Computed values

[r²SCAN] ordered Cs₀.₅K₀.₅IO₃ [Pm]: volume = 19.1 Å³ per atom